Electrons in C16H11Cl4CsO6 (space group P-1) was studied in r²SCAN with spin–orbit coupling, where its highest power factor over relaxation time (300 K) equals 5.3 ×10¹⁰ W/(m K² s), its highest power factor over relaxation time (600 K) equals 7.9 ×10¹⁰ W/(m K² s) and its highest power factor over relaxation time (900 K) equals 7.5 ×10¹⁰ W/(m K² s).
Within DFT (r2SCAN), La5MgZn4 (space group P4/mmm) is found to have a shear modulus of 24.3 GPa, a Young's modulus of 61.9 GPa, a Poisson ratio of 0.27, a density of 5.94 g/cm³, a hydrostatic bulk modulus of 44.9 GPa and a universal anisotropy index of 1.2.